Calculated properties

Crystal  Space group  Method  Result
NbGaGe  Fdd2  r2SCAN  unit cell volume (Z = 8) 390.7 Å³; volume per atom 16.28 Å³
CoPd2Ni3  Amm2  MACE-MPA-0 (machine-learned potential)  unit cell volume (Z = 2) 150.9 Å³
CuAu5  Imm2  r2SCAN  unit cell volume (12 atoms) 205.0 Å³
HfWCo  Fmmm  MACE-MPA-0 (machine-learned potential)  unit cell volume 377.8 Å³; number of atoms in the cell 24
Tl2HgI4  I-4  PBE  unit cell volume (Z = 2) 783.7 Å³
Al3InSi2O10  Pnn2  SevenNet-l3i5 (machine-learned potential)  unit cell volume 382.3 Å³; number of atoms in the cell 32; volume per atom 11.95 Å³
Ca3In6Bi2Sb  C2/m  PET-OMat-S (machine-learned potential)  unit cell volume (Z = 2) 684.7 Å³
GeSi7  Pmm2  PBEsol  unit cell volume 162.5 Å³; number of formula units Z 1; volume per atom 20.32 Å³
Sc4Pd2Pt  R-3m  r2SCAN  unit cell volume (hexagonal axes) 412.9 Å³; number of formula units Z 3
Na2MoO4  Fd-3m  HSE06  unit cell volume (56 atoms) 761.6 Å³
3R-MoSSe  R3m  PET-MAD-S 1.6+D3(BJ) (machine-learned potential)  unit cell volume (hexagonal axes) 171.1 Å³; number of atoms in the cell 9
Hg2Zn3S5  Imm2  PET-OMat-S+D3(BJ) (machine-learned potential)  unit cell volume (20 atoms) 435.4 Å³
Hf2MoTc  Fm-3m  r2SCAN  unit cell volume 281.6 Å³; number of formula units Z 4; volume per atom 17.60 Å³
Ag5AuSn2  Pmm2  PET-OMAD-S (machine-learned potential)  unit cell volume 145.1 Å³; number of atoms in the cell 8
La2Ag2Ge3O10  I4/mmm  LDA  unit cell volume 395.4 Å³; number of formula units Z 2
ThIBr  P63/mmc  rev-vdW-DF2  unit cell volume 394.6 Å³; number of formula units Z 4